Q: What does HSE06+D3(BJ) give for InOBr in Pmmn?
A: The conventional cell volume (6 atoms) is 124.2 Å³ and the volume per atom is 20.70 Å³.

Task: estimate the HSE06 result for orthorhombic MgSiN2.
Answer: conventional cell volume (Z = 4) 169.1 Å³

Task: estimate the PBEsol result for trigonal InBiF6 in P-3.
Answer: volume of the unit cell 419.3 Å³ and number of formula units Z 3

Q: What does PBEsol give for cubic Al2PdLi in Fm-3m?
A: The unit-cell volume (16 atoms) is 222.8 Å³.

Q: What does PET-MAD-S 1.6 (machine-learned potential) give for Ti3CN2 in C2/m?
A: The cell volume V (24 atoms) is 234.7 Å³ and the volume per atom is 9.781 Å³.

Task: estimate the WC result for triclinic Hg4Mg2Se3S3 in P1.
Answer: cell volume (Z = 1) 316.6 Å³ and volume per atom 26.39 Å³

Task: estimate the rMS-RPBEl result for VCrC in P3m1.
Answer: cell volume 30.66 Å³, number of formula units Z 1 and volume per atom 10.22 Å³

Q: What does r²SCAN give for rhombohedral TiMg4Ge3O12 in R-3?
A: The unit cell volume (hexagonal axes, 120 atoms) is 1180 Å³ and the volume per atom is 9.830 Å³.

Q: What does r²SCAN+rVV10 give for hexagonal PtNbSi in P63mc?
A: The unit cell volume is 92.53 Å³ and the number of formula units Z is 2.

Task: estimate the r²SCAN result for tetragonal ZnCs3Cl5 in I4/mcm.
Answer: volume of the conventional unit cell (36 atoms) 1247 Å³

Q: What does r²SCAN give for Ta6Zn17 in P-3m1?
A: The cell volume V is 354.4 Å³ and the number of atoms in the cell is 23.

Q: What does PET-OMat-S (machine-learned potential) give for hexagonal Al3LaC3 in P63/mmc?
A: The unit cell volume is 190.1 Å³, the number of formula units Z is 2 and the volume per atom is 13.58 Å³.